First-principles data

According to DFT (r2SCAN), V₄Rh₅Sb₅ (space group I4̄) has a basal-plane hole effective mass of 3.7 m₀ and a hole effective mass along c of 0.99 m₀.

According to r2SCAN+rVV10 with HSE06 band edges, V(100)/ML SnS₂ (remark: the sheet didn't stay whole; this method failed a lab check: a barrier's change between two contacts, against spectra) has a barrier height ΦBn of 0.772 eV and a barrier height ΦBp of 1.691 eV.

At the r2SCAN+rVV10 level, C10H18BaN2O18 (space group C2/m) shows a calculated minimum direct band gap of 3.75 eV.

According to r2SCAN with HSE06 band edges, B on Ge's site in half-Heusler TiPtGe (space group F-43m) (in the growth that favours it most) (remark: further charges may be stable) has a ΔHf (EF = E_VBM + Eg/2) of 2.53 eV.

According to DFT (r2SCAN), BAs3O6 (space group P21) has a ΔHf of -1.54 eV/atom.

According to DFT (r2SCAN), Zr₃PdAl₃Si₂ (space group P6̄2m) has a DOS at the Fermi level of 0.58 per eV per atom.

According to hybrid DFT (HSE06), PbOs₂O₂Cl₆ (space group Immm) has a calculated band gap of 1.93 eV.

According to hybrid DFT (HSE06), KTl₂MoF₆ (space group Fm3̄m) has a highest Mo on-site moment magnitude within atom-centered spheres of 1.72 Bohr magnetons.

According to HSE06+BSE, Y₂CN₂O₂ (space group P3̄m1) (constrained to the Lu₂CN₂O₂ lattice) has a lowest direct exciton binding energy of 0.710 eV and a BSE refractive index at 589 nm of 2.108.

At the r2SCAN+rVV10 level, trigonal Ag₂F(101̄0)/orthorhombic CuSbS₂(001) (remark: this method failed a lab check: work of separation) shows an ideal work of separation of 0.86 J/m^2.

At the DFT (r2SCAN) level, V8CrRe (space group C2/m) shows a density ρ of 8.169 g/cc, an avg. NN distance rNN of 2.532 Å, a lattice parameter a of 12.08 Å, a lattice parameter b of 4.195 Å, a unit-cell edge length c of 5.232 Å and a conventional unit-cell parameter β of 97.97 degrees.

According to r2SCAN+rVV10 and r2SCAN, Mg(HSeO3)2·4H2O (space group C2/c) has a Fröhlich α (electrons) of 6.42 and a mean energy of the longitudinal polar phonons of 65 meV.